We ran DFT-r2SCAN on LiSc2MgHg4 (R-3m) and found that its unit cell volume (hexagonal axes, 24 atoms) is 480.5 Å³ and its volume per atom is 20.02 Å³.